Calculated properties

| formula | symmetry | method | V 3d orbital occupancy per atom | centre of gravity of the occupied V 3d states with respect to the top of the valence band [eV] | O 2p orbital occupancy per atom | centre of gravity of the occupied O 2p states with respect to the top of the valence band [eV] |
|---|---|---|---|---|---|---|
| VO2 | C2/m | r2SCAN+U | 2.9 | -3.97 | 4.9 | -4.27 |